1. MgCrIn4Se8 in R3m, rhombohedral: PET-OMat-S (machine-learned potential) volume of the conventional unit cell (hexagonal axes) 1110 Å³, number of formula units Z 3
2. TiTaW4 in Cmmm, orthorhombic: HSE06 hybrid DFT conventional cell volume 193.6 Å³, number of formula units Z 2
3. alpha-iodic acid: r2SCAN+D4 volume of the unit cell (20 atoms) 244.0 Å³
4. yuanjiangite (AuSn): PET-MAD-S 1.6 (machine-learned potential) unit cell volume 91.84 Å³, number of atoms in the cell 4, volume per atom 22.96 Å³
5. TaMo3Ga2C2 in P3m1, trigonal: r2SCAN meta-GGA unit cell volume 108.0 Å³, number of formula units Z 1
6. Cu4Mg8Al3SiSe16 in Cmm2, orthorhombic: r2SCANh volume of the conventional unit cell 3062 Å³, number of formula units Z 4
7. CaZnSe2 in I-42d: DFT-LDA unit cell volume 376.0 Å³, number of formula units Z 4
8. Nb2Cr2CN in P4mm: DFT-LDA cell volume V (6 atoms) 65.63 Å³